Simulation summary

silicon oxide phosphate (R-3, No. 148) by DFT (r2SCAN) => unit-cell volume (hexagonal axes, 108 atoms) 1297 Å³
GeMnO4Zn (Pnma, No. 62) by r2SCAN+U => unit-cell volume 329.0 Å³, number of formula units Z 4
calcium tungsten oxide (I41/a, No. 88) by r2SCANh => unit-cell volume 310.1 Å³, number of atoms in the cell 24
ReCoP (Pnma) by DFT-PBE => unit-cell volume 143.0 Å³, number of atoms in the cell 12
Bi3Sb2Se (Immm) by PET-OMAD-S (machine-learned potential) => unit-cell volume 359.4 Å³, number of formula units Z 2
CdGeSe2 (Pnma, No. 62) by DFT (r2SCAN) => unit-cell volume (Z = 4) 430.4 Å³
CdHgMg3SeTe4 (Cm, No. 8) by vdW-DF-cx => unit-cell volume 653.2 Å³, number of formula units Z 2, volume per atom 32.66 Å³
BiPSc2 (P63/mmc, No. 194) by DFT-PBEsol => unit-cell volume 173.2 Å³, number of formula units Z 2